Computed values

- Ta<sub>3</sub>Rb<sub>4</sub>SbO<sub>12</sub> [C2]: r²SCAN magnetic moment per formula unit 0.00 μB